compound & symmetry & method & result \\
\hline
Zr13Pt2 & P-1 & DFT (r2SCAN) & shortest Zr–Pt bond length 2.72 Å; first-neighbor distance r(Zr–Zr) 2.90 Å \\
Tl4ZnCl6 & Cc & r2SCAN+rVV10 & shortest Zn–Cl bond length 2.24 Å; shortest Tl–Cl bond length 3.01 Å \\